Calculated properties

crystal & symmetry & functional & remark & result \\
\hline
PtF4 & Fdd2 & r2SCAN + SOC & The undoped crystal's own electrons and holes change the coefficient by 10 μV/K or more up to 10¹⁸ per cm³ at 900 K, and the second set's often at heavier doping and lower temperature too. Those values hang on the gap, and on giving electrons and holes the same relaxation time. r2SCAN usually makes a gap too narrow. HSE06 gives these bands a gap of 3.33 eV; The holes are so heavy that they may hop rather than move in bands, which the calculation assumes & undoped Seebeck coefficient (900 K) -462 μV/K \\
DyCuPb & P63mc & r2SCAN + SOC & The undoped crystal's own electrons and holes change the coefficient by 10 μV/K or more up to 10²⁰ per cm³ at 300 K, up to 10²⁰ at 600 K and up to 10²¹ at 900 K, and the second set's often at heavier doping and lower temperature too. Those values, of which some even have their sign reversed, hang on the overlap, and on giving electrons and holes the same relaxation time. r2SCAN can close a real gap. In the DFT code and without spin-orbit coupling, HSE06 gives these bands no gap & undoped Seebeck coefficient (a, 300 K) -15 μV/K; undoped Seebeck coefficient (a, 600 K) -26 μV/K; undoped Seebeck coefficient (a, 900 K) -33 μV/K; undoped Seebeck coefficient (c, 300 K) -20 μV/K; undoped Seebeck coefficient (c, 600 K) -35 μV/K; undoped Seebeck coefficient (c, 900 K) -41 μV/K \\
Sb2Te5 & C2/m & HSE06 + SOC & - & undoped Seebeck coefficient (600 K) -160 μV/K; undoped Seebeck coefficient (900 K) -121 μV/K \\
monoclinic HfZr$_{2}$Ni$_{3}$PdAs$_{4}$ & #6 & HSE06 + SOC & - & undoped Seebeck coefficient (300 K) 6 μV/K; undoped Seebeck coefficient (600 K) 4 μV/K; undoped Seebeck coefficient (900 K) 0 μV/K \\
rhombohedral LaMg$_{3}$Sb$_{3}$ & #148 & HSE06 + SOC & - & undoped Seebeck coefficient (a, 600 K) -267 μV/K; undoped Seebeck coefficient (a, 900 K) -166 μV/K; undoped Seebeck coefficient (c, 600 K) 836 μV/K; undoped Seebeck coefficient (c, 900 K) 589 μV/K \\
MgAl2Si2 & P-3m1 & HSE06 + SOC & - & undoped Seebeck coefficient (a, 300 K) -35 μV/K; undoped Seebeck coefficient (a, 600 K) -56 μV/K; undoped Seebeck coefficient (a, 900 K) -69 μV/K; undoped Seebeck coefficient (c, 300 K) 4 μV/K; undoped Seebeck coefficient (c, 600 K) 9 μV/K; undoped Seebeck coefficient (c, 900 K) 8 μV/K \\
orthorhombic Cs$_{2}$P$_{3}$ & #69 & r2SCAN + SOC & The undoped crystal's own electrons and holes change the coefficient by 10 μV/K or more up to 10¹⁸ per cm³ at 900 K, and the second set's often at heavier doping and lower temperature too. Those values hang on the gap, and on giving electrons and holes the same relaxation time. r2SCAN usually makes a gap too narrow. HSE06 gives these bands a gap of 1.37 eV & undoped Seebeck coefficient (600 K) -158 μV/K; undoped Seebeck coefficient (900 K) -120 μV/K \\
BaAg2Hg2O4 & P4/nbm & r2SCAN + SOC & - & undoped Seebeck coefficient (900 K) -563 μV/K \\
monoclinic Cd$_{3}$O$_{2}$S & #9 & r2SCAN + SOC & The undoped crystal's own electrons and holes change the coefficient by 10 μV/K or more up to 10¹⁹ per cm³ at 600 K and up to 10²⁰ at 900 K, and the second set's often at heavier doping and lower temperature too. Those values, of which some even have their sign reversed, hang on the gap, and on giving electrons and holes the same relaxation time. r2SCAN usually makes a gap too narrow. HSE06 gives these bands a gap of 1.14 eV & undoped Seebeck coefficient (best conducting, 300 K) -435 μV/K; undoped Seebeck coefficient (best conducting, 600 K) -248 μV/K; undoped Seebeck coefficient (best conducting, 900 K) -174 μV/K; undoped Seebeck coefficient (second, 300 K) -649 μV/K; undoped Seebeck coefficient (second, 600 K) -312 μV/K; undoped Seebeck coefficient (second, 900 K) -209 μV/K \\
Cu2ZnSnSe2S2 & Fmm2 & r2SCAN + SOC & The undoped crystal's own electrons and holes change the coefficient by 10 μV/K or more up to 10¹⁸ per cm³ at 300 K, up to 10¹⁹ at 600 K and up to 10²⁰ at 900 K, and the second set's often at heavier doping and lower temperature too. Those values, of which some even have their sign reversed, hang on the gap, and on giving electrons and holes the same relaxation time. r2SCAN usually makes a gap too narrow. HSE06 gives these bands a gap of 0.82 eV & undoped Seebeck coefficient (300 K) -161 μV/K; undoped Seebeck coefficient (600 K) -91 μV/K; undoped Seebeck coefficient (900 K) -75 μV/K \\
monoclinic BaSrAs$_{6}$ & #8 & HSE06 + SOC & - & undoped Seebeck coefficient (best conducting, 300 K) 95 μV/K; undoped Seebeck coefficient (best conducting, 600 K) 59 μV/K; undoped Seebeck coefficient (best conducting, 900 K) 38 μV/K; undoped Seebeck coefficient (second, 300 K) -36 μV/K; undoped Seebeck coefficient (second, 600 K) -21 μV/K; undoped Seebeck coefficient (second, 900 K) -12 μV/K \\
orthorhombic inverse perovskite Ca$_{3}$SiO & #62 & r2SCAN + SOC & The undoped crystal's own electrons and holes change the coefficient by 10 μV/K or more up to 10¹⁸ per cm³ at 600 K and up to 10¹⁹ at 900 K, and the second set's often at heavier doping and lower temperature too. Those values hang on the gap, and on giving electrons and holes the same relaxation time. r2SCAN usually makes a gap too narrow. HSE06 gives these bands a gap of 0.62 eV & undoped Seebeck coefficient (c, 600 K) 42 μV/K; undoped Seebeck coefficient (c, 900 K) 52 μV/K \\
tetragonal Ba$_{3}$BN$_{3}$ & #123 & r2SCAN + SOC & The undoped crystal's own electrons and holes change the coefficient by 10 μV/K or more up to 10¹⁸ per cm³ at 600 K and up to 10¹⁹ at 900 K, and the second set's often at heavier doping and lower temperature too. Those values hang on the gap, and on giving electrons and holes the same relaxation time. r2SCAN usually makes a gap too narrow. HSE06 gives these bands a gap of 1.31 eV & undoped Seebeck coefficient (a, 600 K) -216 μV/K; undoped Seebeck coefficient (a, 900 K) -168 μV/K; undoped Seebeck coefficient (c, 600 K) -528 μV/K \\
Ti3O3N2 & Cmcm & r2SCAN + SOC & - & undoped Seebeck coefficient (900 K) -57 μV/K \\
rhombohedral KBiSe$_{2}$ & #166 & r2SCAN + SOC & The undoped crystal's own electrons and holes change the coefficient by 10 μV/K or more up to 10¹⁹ per cm³ at 900 K, and the second set's often at heavier doping and lower temperature too. Those values, of which some even have their sign reversed, hang on the gap, and on giving electrons and holes the same relaxation time. r2SCAN usually makes a gap too narrow. HSE06 gives these bands a gap of 1.17 eV & undoped Seebeck coefficient (600 K) -516 μV/K; undoped Seebeck coefficient (900 K) -330 μV/K \\
CaGa2As2 & P63/mmc & r2SCAN + SOC & The undoped crystal's own electrons and holes change the coefficient by 10 μV/K or more up to 10¹⁸ per cm³ at 600 K and up to 10¹⁹ at 900 K, and the second set's often at heavier doping and lower temperature too. Those values hang on the gap, and on giving electrons and holes the same relaxation time. r2SCAN usually makes a gap too narrow. HSE06 gives these bands a gap of 0.47 eV & undoped Seebeck coefficient (a, 300 K) -174 μV/K; undoped Seebeck coefficient (a, 600 K) -148 μV/K; undoped Seebeck coefficient (a, 900 K) -161 μV/K; undoped Seebeck coefficient (c, 600 K) 160 μV/K; undoped Seebeck coefficient (c, 900 K) 128 μV/K \\
trirutile Bi$_{2}$MgO$_{6}$ & - & r2SCAN + SOC & The undoped crystal's own electrons and holes change the coefficient by 10 μV/K or more up to 10¹⁹ per cm³ at 300 K, up to 10²⁰ at 600 K and up to 10²⁰ at 900 K, and the second set's often at heavier doping and lower temperature too. Those values, of which some even have their sign reversed, hang on the gap, and on giving electrons and holes the same relaxation time. r2SCAN usually makes a gap too narrow. HSE06 gives these bands a gap of 1.09 eV & undoped Seebeck coefficient (a, 300 K) -212 μV/K; undoped Seebeck coefficient (a, 600 K) -136 μV/K; undoped Seebeck coefficient (a, 900 K) -117 μV/K; undoped Seebeck coefficient (c, 600 K) -159 μV/K; undoped Seebeck coefficient (c, 900 K) -136 μV/K \\
BiRhSe & P213 & HSE06 + SOC & - & undoped Seebeck coefficient (300 K) 530 μV/K; undoped Seebeck coefficient (600 K) 228 μV/K; undoped Seebeck coefficient (900 K) 124 μV/K \\
NdZnAsO & P4/nmm & HSE06 & - & undoped Seebeck coefficient (a, 900 K) -163 μV/K; undoped Seebeck coefficient (c, 900 K) -440 μV/K \\
Th3Sb4 & I-43d & r2SCAN + SOC & The undoped crystal's own electrons and holes change the coefficient by 10 μV/K or more up to 10¹⁹ per cm³ at 300 K, up to 10²⁰ at 600 K and up to 10²⁰ at 900 K, and the second set's often at heavier doping and lower temperature too. Those values hang on the gap, and on giving electrons and holes the same relaxation time. r2SCAN usually makes a gap too narrow. HSE06 gives these bands a gap of 0.07 eV & undoped Seebeck coefficient (300 K) 7 μV/K; undoped Seebeck coefficient (600 K) 4 μV/K; undoped Seebeck coefficient (900 K) 4 μV/K \\
TlScS2 & P63/mmc & HSE06 + SOC & - & undoped Seebeck coefficient (a, 900 K) 32 μV/K; undoped Seebeck coefficient (c, 900 K) 684 μV/K \\
1T-TiSe$_{2}$ & #164 & r2SCAN + SOC & The undoped crystal's own electrons and holes change the coefficient by 10 μV/K or more up to 10²⁰ per cm³ at 300 K, up to 10²¹ at 600 K and up to 10²¹ at 900 K, and the second set's often at heavier doping and lower temperature too. Those values, of which some even have their sign reversed, hang on the overlap, and on giving electrons and holes the same relaxation time. r2SCAN can close a real gap. HSE06 gives these bands no gap & undoped Seebeck coefficient (a, 300 K) -16 μV/K; undoped Seebeck coefficient (a, 600 K) -24 μV/K; undoped Seebeck coefficient (a, 900 K) -24 μV/K; undoped Seebeck coefficient (c, 300 K) -3 μV/K; undoped Seebeck coefficient (c, 600 K) 33 μV/K; undoped Seebeck coefficient (c, 900 K) 63 μV/K \\
hexagonal WMoSe$_{4}$ & #187 & HSE06 + SOC & - & undoped Seebeck coefficient (a, 900 K) 54 μV/K; undoped Seebeck coefficient (c, 600 K) -810 μV/K; undoped Seebeck coefficient (c, 900 K) -635 μV/K \\
orthorhombic SnGeTe$_{2}$ & #62 & HSE06 + SOC & - & undoped Seebeck coefficient (b, 300 K) -470 μV/K; undoped Seebeck coefficient (b, 600 K) -226 μV/K; undoped Seebeck coefficient (b, 900 K) -151 μV/K \\
orthorhombic Cd$_{2}$GeAs$_{4}$ & #62 & HSE06 + SOC & - & undoped Seebeck coefficient (a, 600 K) -151 μV/K; undoped Seebeck coefficient (a, 900 K) 26 μV/K; undoped Seebeck coefficient (b, 600 K) -327 μV/K; undoped Seebeck coefficient (b, 900 K) -277 μV/K; undoped Seebeck coefficient (c, 600 K) -375 μV/K; undoped Seebeck coefficient (c, 900 K) -261 μV/K \\
ZnSnSbAs & Cc & HSE06 + SOC & - & undoped Seebeck coefficient (third, 300 K) -690 μV/K; undoped Seebeck coefficient (third, 600 K) -352 μV/K; undoped Seebeck coefficient (third, 900 K) -254 μV/K \\
orthorhombic CuSi$_{2}$P$_{3}$ & #44 & HSE06 + SOC & - & undoped Seebeck coefficient (a, 300 K) -97 μV/K; undoped Seebeck coefficient (a, 600 K) -59 μV/K; undoped Seebeck coefficient (a, 900 K) -49 μV/K; undoped Seebeck coefficient (b, 300 K) -318 μV/K; undoped Seebeck coefficient (b, 600 K) -219 μV/K; undoped Seebeck coefficient (b, 900 K) -207 μV/K \\
tetragonal ZnGaAlTe$_{4}$ & #82 & HSE06 + SOC & - & undoped Seebeck coefficient (a, 900 K) -100 μV/K; undoped Seebeck coefficient (c, 900 K) 29 μV/K \\
TmBi2O4Cl & P4/mmm & r2SCAN + SOC & - & undoped Seebeck coefficient (a, 900 K) -671 μV/K; undoped Seebeck coefficient (c, 900 K) -508 μV/K \\
6H-ZnSe & - & r2SCAN + SOC & - & undoped Seebeck coefficient (a, 900 K) -740 μV/K; undoped Seebeck coefficient (c, 900 K) -776 μV/K \\
trigonal Ge$_{2}$As$_{2}$Te$_{5}$ & #164 & r2SCAN + SOC & The undoped crystal's own electrons and holes change the coefficient by 10 μV/K or more up to 10¹⁸ per cm³ at 300 K, up to 10¹⁹ at 600 K and up to 10²⁰ at 900 K, and the second set's often at heavier doping and lower temperature too. Those values hang on the gap, and on giving electrons and holes the same relaxation time. r2SCAN usually makes a gap too narrow. HSE06 gives these bands a gap of 0.37 eV & undoped Seebeck coefficient (300 K) 50 μV/K; undoped Seebeck coefficient (600 K) 30 μV/K; undoped Seebeck coefficient (900 K) -2 μV/K \\
tetragonal MgHfN$_{2}$ & #141 & r2SCAN + SOC & - & undoped Seebeck coefficient (600 K) -420 μV/K; undoped Seebeck coefficient (900 K) -298 μV/K \\